First-principles data

Ba24Pt3HfTi20O72 (space group P3m1, #156) was studied in r²SCAN, where its cell volume equals 1609 Å³ and its number of formula units Z equals 1.
Within r²SCAN, Co3Ni4H3 (space group R-3m) is found to have a cell volume (hexagonal axes) of 241.8 Å³, a number of formula units Z of 3 and a volume per atom of 8.060 Å³.
Within r²SCAN, Ca4CoSn8 (space group Pmm2, #25) is found to have a cell volume of 339.3 Å³ and a number of formula units Z of 1.
TiOsAs (space group P31m, #157) was studied in GGA-PBEsol, where its cell volume (9 atoms) equals 134.5 Å³ and its volume per atom equals 14.95 Å³.
Within GGA-PBEsol, Hf2TiZrO8 (space group P-42m, #111) is found to have a cell volume of 127.9 Å³, a number of formula units Z of 1 and a volume per atom of 10.66 Å³.
Li2CoGeO4 (space group Pc, #7) was studied in r²SCAN, where its cell volume equals 173.0 Å³ and its number of atoms in the cell equals 16.
C3H6N8 (space group P-1, #2) was studied in r2SCAN+D3(BJ), where its cell volume equals 283.1 Å³ and its number of atoms in the cell equals 34.
KNaNp2Br8 (space group P-1) was studied in r2SCAN+U, where its cell volume (12 atoms) equals 444.5 Å³.
CaCu2Al (space group R-3m, #166) was studied in optB88-vdW+U, where its cell volume (hexagonal axes, 12 atoms) equals 230.5 Å³.
YNiAl2 (space group Cmcm, #63) was studied in revTPSS, where its cell volume (16 atoms) equals 279.2 Å³.
Within r²SCAN, RuOsB2 (space group Imm2, #44) is found to have a cell volume (8 atoms) of 82.00 Å³ and a volume per atom of 10.25 Å³.
Nd3Pt4Zn4 (space group Immm) was studied in r²SCAN, where its cell volume equals 434.9 Å³ and its number of atoms in the cell equals 22.
Cu2CdSnSSe3 (space group Cm, #8) was studied in PET-OMAD-S (machine-learned potential), where its cell volume equals 369.6 Å³, its number of formula units Z equals 2 and its volume per atom equals 23.10 Å³.
Within PET-OMat-S (machine-learned potential), CoFe2Cu2 (space group P2/m, #10) is found to have a cell volume of 116.0 Å³ and a number of atoms in the cell of 10.
Sr3Ga2P4 (space group C2/c) was studied in HSE, where its cell volume equals 897.8 Å³ and its number of atoms in the cell equals 36.
Cu2Au2TiO4 (space group P42/n) was studied in r2SCAN+U, where its cell volume (18 atoms) equals 325.3 Å³.